FeO₃ in C2/m
functional: r²SCAN+U+rVV10
density ρ: 3.20 g/cc

Cs₂AgSbTe₄ in Fddd
functional: r²SCAN
density ρ: 4.93 g/cc
energy above the lowest-energy combination of other phases: 38 meV per atom
cohesive energy Ec: 2.59 eV per atom

RbYbF₃ in Pm-3m
functional: r²SCAN
density ρ: 5.59 g/cc

MgB₂C₂ in P-31m
functional: GGA-PBEsol
density ρ: 2.47 g/cc
energy above the lowest-energy combination of other phases: 60 meV per atom

Ti₂VIn in P4/mmm
functional: r²SCAN
density ρ: 6.24 g/cc

CaV₂O₆ in C2/m
functional: r²SCAN
density ρ: 3.10 g/cc
energy above the lowest-energy combination of other phases: -11 meV per atom
cohesive energy Ec: 5.98 eV per atom

Lu₄Sb₃Se in Cmmm
functional: r²SCAN
density ρ: 8.93 g/cc
energy above the lowest-energy combination of other phases: 4 meV per atom
cohesive energy Ec: 4.80 eV per atom
density of states at the Fermi level: 0.22 per eV per atom

Ag₂Al₂GeS₆ in C2/m
functional: r²SCAN
density ρ: 3.98 g/cc

Cs₅AgTi₆Se₂₇ in P31c
functional: r²SCAN+rVV10
density ρ: 4.75 g/cc
energy above the lowest-energy combination of other phases: -14 meV per atom
cohesive energy Ec: 3.79 eV per atom

Ni₅B₃ in I4/mcm
functional: r²SCAN
density ρ: 8.02 g/cc
energy above the lowest-energy combination of other phases: 38 meV per atom
cohesive energy Ec: 5.48 eV per atom
density of states at the Fermi level: 0.45 per eV per atom

Sc₂Si₂N₄Se in P4/n
functional: r²SCAN+rVV10
density ρ: 3.45 g/cc
energy above the lowest-energy combination of other phases: 189 meV per atom
cohesive energy Ec: 5.98 eV per atom

Zn₃SnSb₄ in I-42m
functional: r²SCAN
density ρ: 5.66 g/cc
energy above the lowest-energy combination of other phases: 71 meV per atom
cohesive energy Ec: 2.25 eV per atom
density of states at the Fermi level: 0.51 per eV per atom

W₂Ga₃ in P-1
functional: r²SCAN
density ρ: 12.65 g/cc
⟨dNN⟩: 2.627 Å
unit-cell parameter a: 3.561 Å
lattice parameter b: 4.914 Å
c: 4.990 Å
average of the 9 shortest interatomic distances from the W site: 2.724 Å

Tm₃Ir in Pnma
functional: r²SCAN
density ρ: 11.53 g/cc
density of states at the Fermi level: 0.73 per eV per atom

rhombohedral BiAlO₃
functional: r²SCAN
density ρ: 8.47 g/cc
energy above the lowest-energy combination of other phases: 53 meV per atom
cohesive energy Ec: 5.14 eV per atom
experiment: density = 8.201 g/cm³ (perovskite, from unit-cell volume)

Ba6CoSc2Ta3O18 in P-3m1
functional: r²SCAN+rVV10
density ρ: 7.47 g/cc
energy above the lowest-energy combination of other phases: 22 meV per atom
cohesive energy Ec: 6.76 eV per atom

(Al₂O₃)₀.₆₂₅(P₂O₅)₀.₃₇₅ glass
functional: r²SCAN+rVV10
remark: a learned potential made the glass
density ρ: 2.69 g/cc

Hf3Te in P4/nmm
functional: r²SCAN
density ρ: 11.23 g/cc
energy above the lowest-energy combination of other phases: 57 meV per atom
cohesive energy Ec: 5.72 eV per atom
density of states at the Fermi level: 0.86 per eV per atom

amorphous Hf60Nb26Zr8Ge6 oxide
functional: r²SCAN+rVV10
remark: a learned potential made the glass
density ρ: 7.367 g/cc
E: 124.390 GPa
average cation coordination: 6.216
average bond distance: 2.068 Å
energy of formation from the elements: -3.359 eV per atom

TaTi₂W₃ in Amm2
functional: r²SCAN
density ρ: 14.01 g/cc
⟨dNN⟩: 2.724 Å
unit-cell parameter a: 4.534 Å
lattice parameter b: 4.523 Å
c: 9.575 Å
average of the 14 shortest interatomic distances from the Ti site: 2.958 Å

La₂NiMnO₆ in R32
functional: r²SCAN+U
density ρ: 6.94 g/cc
energy above the lowest-energy combination of other phases: 33 meV per atom

Ba₃CaBi₂O₉ in Immm
functional: r²SCAN
density ρ: 7.09 g/cc

Y₄C₂Se in R-3m
functional: rev-vdW-DF2
density ρ: 5.06 g/cc
energy above the lowest-energy combination of other phases: 19 meV per atom
density of states at the Fermi level: 0.43 per eV per atom

SrWN₃ in P2₁/c
functional: r²SCAN+rVV10
density ρ: 6.17 g/cc
energy above the lowest-energy combination of other phases: 103 meV per atom
cohesive energy Ec: 5.76 eV per atom